crystal  space group  functional  magnetic moment [μB per atom]
BaHS(BH4)  Cm, No. 8  r²SCAN+rVV10  0.00
Rb2NbO3F  Cm, No. 8  PBEsol  0.00